Formula, Space group, Theory, Result
cubic Mg2Ge, -, revPBE+D3(BJ), volume of the unit cell (12 atoms) 247.9 Å³
Pt2SiSn, "Fdd2, No. 43", SOGGA, volume of the unit cell 1109 Å³; number of formula units Z 16
Ti3Ru2In3, "P-62m, No. 189", PBEsol, volume of the unit cell 137.6 Å³; number of atoms in the cell 8
CuF2, "Cmc2_1, No. 36", HSE06+D3, volume of the unit cell 295.0 Å³; number of atoms in the cell 24
Sc2CrPd9, P4/mmm, PBEsol, volume of the unit cell 179.1 Å³; number of atoms in the cell 12
Co2CuAl3, "Cmmm, No. 65", HSE06, volume of the unit cell 140.9 Å³; number of formula units Z 2
RbSi2As2, C2/m, r²SCAN, volume of the unit cell 517.8 Å³; number of formula units Z 4
SbB2As3, P-6m2, LDA, volume of the unit cell (12 atoms) 250.3 Å³; volume per atom 20.86 Å³
KAgB2O4, "Cm, No. 8", r²SCAN, volume of the unit cell 239.9 Å³; number of formula units Z 2
YMo4N5, "Pmma, No. 51", r²SCAN, volume of the unit cell (Z = 8) 968.8 Å³; volume per atom 12.11 Å³
Zr3N2S2Cl2, "P-3m1, No. 164", r2SCAN+rVV10, volume of the unit cell 173.9 Å³; number of formula units Z 1
ScHfI6, R-3, r2SCAN+rVV10, volume of the unit cell (hexagonal axes) 972.2 Å³; number of formula units Z 3